| Crystal | Symmetry | Case | Method | Remark | Result |
|---|---|---|---|---|---|
| Na2CuH3 | Cmce | Mg on Cu's site | r2SCAN with HSE06 band edges | - | unpaired electrons (charge +1) 0.00; unpaired electrons (charge 0) 1; unpaired electrons (charge -1) 0.00 |
| Zn3P2S8 | P-4n2, no. 118 | sulfur monovacancy (V(S)), site 8i at 0.03 0.24 0.37 | r2SCAN with HSE06 band edges | further charges may be stable | unpaired electrons (charge +2) 0.00; unpaired electrons (charge +1) 1; unpaired electrons (charge 0) 0.00 |
| Ba4O3 | P-43m, no. 215 | fluorine atom occupying an oxygen lattice site (F(O)) | r2SCAN+rVV10 with HSE06 band edges | - | unpaired electrons (charge +1) 0.00; unpaired electrons (charge 0) 1; unpaired electrons (charge -1) 2 |
| ZrOTe | P4/nmm, no. 129 | niobium atom occupying a zirconium lattice site (Nb(Zr)) | r2SCAN+rVV10 with HSE06 band edges | - | unpaired electrons (charge +1) 0.00; unpaired electrons (charge 0) 1 |
| hafnon (hafnium(IV) silicate) | - | sodium interstitial (Na(i)) | r2SCAN with HSE06 band edges | - | unpaired electrons (charge +1) 0.00; unpaired electrons (charge 0) 1 |
| BaMo3O10 (barium trimolybdate) | P21/c, no. 14 | molybdenum self-interstitial (Mo(i)) | r2SCAN with HSE06 band edges | - | unpaired electrons (charge +6) 0.00; unpaired electrons (charge +5) 1; unpaired electrons (charge +4) 0.00; unpaired electrons (charge +3) 1; unpaired electrons (charge +2) 2 |
| LaSeF (lanthanum fluoroselenide) | P63/mmc, no. 194 | lanthanum monovacancy (V(La)) | r2SCAN with HSE06 band edges | - | unpaired electrons (charge +2) 1; unpaired electrons (charge +1) 0.00; unpaired electrons (charge -3) 0.00 |
| TaLi5O5 | C2/m, no. 12 | cobalt atom occupying a lithium lattice site (Co(Li)), site 4i at 0.29 0 0.15 | r2SCAN with HSE06 band edges | - | unpaired electrons (charge +4) 4; unpaired electrons (charge +1) 3; unpaired electrons (charge 0) 2; unpaired electrons (charge -1) 1; unpaired electrons (charge -2) 0.00 |
| VAg3Se3S | R3m, no. 160 | fluorine atom occupying a selenium lattice site (F(Se)) | r2SCAN+rVV10 with HSE06 band edges | - | unpaired electrons (charge +1) 0.00; unpaired electrons (charge 0) 1 |
| CaSrSi | Pnma, no. 62 | boron atom occupying a silicon lattice site (B(Si)) | r2SCAN with HSE06 band edges | further charges may be stable | unpaired electrons (charge +2) 1; unpaired electrons (charge 0) 1; unpaired electrons (charge -1) 0.00 |
| dolomite calcium magnesium dicarbonate | R-3, no. 148 | calcium monovacancy (V(Ca)) | r2SCAN with HSE06 band edges | - | unpaired electrons (charge -1) 1; unpaired electrons (charge -2) 0.00 |
| AlCuTeSe | Cc, no. 9 | iron atom occupying a copper lattice site (Fe(Cu)) | r2SCAN with HSE06 band edges | - | unpaired electrons (charge +1) 4; unpaired electrons (charge 0) 3 |
| PdGeS3 | C2/m, no. 12 | palladium monovacancy (V(Pd)) | r2SCAN+rVV10 with HSE06 band edges | - | unpaired electrons (charge +2) 0.00; unpaired electrons (charge +1) 1; unpaired electrons (charge 0) 0.00; unpaired electrons (charge -1) 1; unpaired electrons (charge -2) 0.00 |
| In2Se2S | I41md | F on S's site | r2SCAN+rVV10 with HSE06 band edges | - | unpaired electrons (charge +1) 0.00; unpaired electrons (charge 0) 1; unpaired electrons (charge -1) 0.00 |
| spinel dimagnesium silicate | - | chlorine atom occupying an oxygen lattice site (Cl(O)) | r2SCAN with HSE06 band edges | - | unpaired electrons (charge +1) 0.00; unpaired electrons (charge 0) 1; unpaired electrons (charge -1) 0.00 |
| Cd2MgTe3 | Cc, no. 9 | nickel atom occupying a magnesium lattice site (Ni(Mg)) | r2SCAN+rVV10 with HSE06 band edges | - | unpaired electrons (charge +1) 3; unpaired electrons (charge 0) 2; unpaired electrons (charge -1) 1 |